DFT results

Compound	Space group	Functional	Unit cell volume (Z = 4) [Å³]	Volume per atom [Å³]
germanium carbide (GeC)	Pm, No. 6	PET-OMat-S (machine-learned potential)	101.7	12.71